DFT results

crystal  space group  system  theory  remark  result
cubic Laves phase UIr₂  -  -  r2SCAN meta-GGA  -  real part of the dielectric constant at a wavelength of 633 nm -0.86; imaginary relative permittivity (2nk) at 633 nm 36
VCu  P4/mmm  -  HSE06 hybrid DFT  -  average DOS within approximately ±0.2 eV of the Fermi level 0.748 states/eV per atom; mean Fermi speed 5.293 10⁵ m/s; second-order elastic constant C11 323.4 GPa; second-order elastic constant C12 62.55 GPa; second-order elastic constant C13 143.7 GPa; second-order elastic constant C33 223.9 GPa
crystalline Zr on amorphous Al2O3 with 4.5 O/nm² between them  -  -  r2SCAN meta-GGA  a learned potential made the glass  Φm of the separated electrode 3.675 eV; W_sep (unrelaxed) 2.820 J/m^2
Ag2Ni2AsP  P4mm  -  DFT (PBEsol)  -  frequency of the lowest Γ-point optical mode (negative values denote imaginary frequencies) 56.68 cm^-1
W₂Mo₃Si₃  Ibam  -  r2SCAN meta-GGA  -  dNN(Mo–Mo) 2.45 Å; dNN(Si–Si) 2.45 Å; minimum Mo–Si interatomic distance 2.52 Å; minimum W–Si interatomic distance 2.54 Å
hafnium in contact with silicon (110)  -  -  r2SCAN meta-GGA  -  specific interface energy γi -0.68 J/m^2
Mo₂Co  I4/mcm  -  DFT (PBEsol)  -  second-order elastic constant C33 472.2 GPa; second-order elastic constant C44 135.6 GPa; ν_VRH 0.315; isotropic aggregate VP 6.609 km s⁻¹; isotropic aggregate VS 3.432 km s⁻¹; ΘD (elastic) 478.9 K
Ca₃P₂S₈  P3̄m1  -  HSE06 hybrid DFT  -  calculated band gap Eg 2.4 eV
AgSbSe3  C2/m  (100) surface, 20.4 Å film  DFT-LDA  doubtful: it includes the strain energy of another functional's geometry  surface energy σ 0.3 J/m^2
Pd13As2  P-1  -  r2SCAN meta-GGA  -  K0 158 GPa
Cu₂PdZn₃  P4/mmm  -  HSE06 hybrid DFT  -  average DOS within approximately ±0.2 eV of the Fermi level 0.246 states/eV per atom
Y2NiSi  Amm2  -  r2SCAN meta-GGA  -  L* value 78; CIELAB a* (+ red, − green) -3; CIELAB b* 10; chroma C* 11
Ba₂LaGaTe₅  Cmc2₁  -  r²SCAN+rVV10  -  principal EFG component Vzz at the La site 1.15 ×10²¹ V/m²; η of the EFG at La 0.56; magnitude of e²qQ/h at the La site 5.71 MHz; position of the highest-frequency peak in the lanthanum NQR spectrum 1.18 MHz; principal EFG component Vzz at the Ga site -4.13 ×10²¹ V/m²; η of the EFG at Ga 0.06
PtTeS  C2/m  -  r²SCAN+rVV10  -  L* value 78; CIELAB a* (+ red, − green) -1; CIELAB b* -3; chroma C* 3
MgB₂C₂(100) slab  Pbcn  -  r²SCAN+rVV10  -  work function Φ 2.8 eV
Ni₃In₄Sn  P4mm  +2.25% uniaxial strain along [110]  DFT (PBEsol)  doubtful  average DOS within approximately ±0.2 eV of the Fermi level 0.478 states/eV per atom
WPt₄Cu  C2/m  -  r2SCAN meta-GGA  -  L* value 82; CIELAB a* (+ red, − green) 2; CIELAB b* -1; chroma C* 2
D019 Mn₃Ga  -  at 600 K  r2SCAN meta-GGA  -  force from third-order IFCs as % of that from second-order IFCs at classical thermal displacements 24; Γ_4ph as a percentage of Γ_total for heat-carrying phonons 23; coherence contribution to lattice thermal conductivity in percent 9
SnSiP  Cmcm  -  r²SCAN+rVV10  -  real part of the dielectric constant at a wavelength of 633 nm 8.4; imaginary relative permittivity (2nk) at 633 nm 17
ZrAuCu4  F-43m  +0.8% biaxial strain in the (111) plane  r2SCAN meta-GGA  -  a 6.942 Å; mass per unit volume 10.77 g/cm³; avg. NN distance rNN 2.577 Å; min. Cu–1NN distance 2.436 Å; d_max from Cu to its first coordination shell 2.473 Å; εzz (z normal to the (111) plane) -0.625 %
RbNaMg₂Br₆  C2/c  -  r²SCAN+rVV10  -  mean Bader charge on rubidium atoms 0.85 e; mean Bader charge on sodium atoms 0.88 e; mean Bader charge on magnesium atoms 1.69 e; mean Bader charge on bromine atoms -0.85 e
Ba₃Au₂Bi₂  C2/m  -  r²SCAN+rVV10  -  average Bader volume per Ba atom 29.5 Å3; average Bader volume per Au atom 31.6 Å3; average Bader volume per Bi atom 47.3 Å3
SrSc₂Se₄  Cmcm  -  r²SCAN+rVV10  -  K0 65 GPa
Y₂TaNbO₈  P2  -  HSEsol+SOC  -  isotropic aggregate VP 6.402 km s⁻¹; isotropic aggregate VS 3.451 km s⁻¹; ΘD (elastic) 502.6 K
YCuSnTe₃  Pnma  Sn-119 Moessbauer spectrometry  r²SCAN+rVV10  -  isomeric shift of Sn referred to CaSnO₃ or SnO₂ 3.73 mm/s; QS(Sn) -0.29 mm/s; principal EFG component Vzz at the Sn site 3.33 ×10²¹ V/m²; η of the EFG at Sn 0.56
SrPd4Si  Pmma  neutral Si vacancy, 24-atom cell  OFR2  -  average DOS within approximately ±0.4 eV of the Fermi level 0.461 states/eV per atom
Sn₃TeSeS  P2₁/m  free holes  r²SCAN + SOC  The undoped crystal's own electrons and holes change the coefficient by 10 μV/K or more up to 10¹⁹ per cm³ at 600 K and up to 10¹⁹ at 900 K, and the second set's often at heavier doping and lower temperature too. Those values, of which some even have their sign reversed, hang on the gap, and on giving electrons and holes the same relaxation time. r2SCAN usually makes a gap too narrow. HSE06 gives these bands a gap of 0.54 eV  Seebeck coefficient α for a doping density of 1e+18/cm³ at 600 K 97 uV/K; Seebeck coefficient α for a doping density of 1e+19/cm³ at 600 K 353 uV/K; Seebeck coefficient α for a doping density of 1e+20/cm³ at 600 K 188 uV/K; Seebeck coefficient α for a doping density of 1e+21/cm³ at 600 K 62 uV/K
Ca3STe2  P-3m1  -  PET-OMAD-S (machine-learned potential)  -  cell volume per atom 28 Å³ per atom
PbCdMn₂Br₈  P2/m  -  r²SCAN+U+rVV10  -  abs(m_spin) on Mn (SOC) 4.57 Bohr magnetons
RuC4O4F6  P-1  -  r²SCAN+rVV10 shifted to the HSE06 gap  -  refractive index n (λ → ∞) 1.71; ε_inf 2.94; 589 nm refractive index 1.81; Δn (long-wavelength limit) 0.345; birefringence Δn at 589 nm 0.520; energy at which direct absorption first reaches 1 per micrometre 2.21 eV
Nb3GaC2  P63/mmc  -  r2SCAN meta-GGA  -  L* value 82; CIELAB a* (+ red, − green) -1; CIELAB b* 7; chroma C* 7
antiperovskite Ce₃InC  -  -  r2SCAN meta-GGA  -  formation energy -0.5 eV atom⁻¹